Simulation summary

Formula; Space group; Case; Theory; Result
Ca7NiIr2O12; R32; at 300 K; r2SCAN+U; "median phonon MFP for thermal transport 15 nm; thermal-conductivity-weighted median phonon group velocity 3.1 km s⁻¹; median relaxation time of heat-carrying phonons 4.3 ps"
ordered Ba0.5Sr0.5B6; Fm-3m; -; r2SCAN; DOS at the Fermi level 0.009 per eV per atom
MgSiTeO6; P-31c; -; r2SCAN; "V_zz at the Te nucleus 4.55 ×10²¹ V/m²; η_Q(Te) 0.00; V_zz at the O nucleus -10.4 ×10²¹ V/m²; η_Q(O) 0.90; size of the O NMR quadrupolar coupling C_Q 6.46 MHz; highest nuclear quadrupole resonance frequency of oxygen 1.74 MHz"
Mg2ZnO3; Immm; at 8 GPa; DD-RSH-CAM; computed direct gap E_g,dir 7.313 eV
stillwellite-type strontium boroarsenate; -; electron transport; HSE06 with spin–orbit coupling; "thermoelectric power at 300 K and a carrier density of 1e+18 cm⁻³ -407 uV/K; thermoelectric power at 300 K and a carrier density of 1e+19 cm⁻³ -216 uV/K; thermoelectric power at 300 K and a carrier density of 1e+20 cm⁻³ -70 uV/K"
Nb6SnSb; Pm-3; -; r2SCAN; DOS at the Fermi level 1.11 per eV per atom
Li4P2O7 (tetralithium diphosphate); P-1; -; G0W0@r2SCAN; computed difference between the direct and fundamental G0W0 band gaps without excitonic effects 0.02 eV
Ce5Sb3; P63/mcm; -; r2SCAN+rVV10; ΔE_f -1.04 eV per atom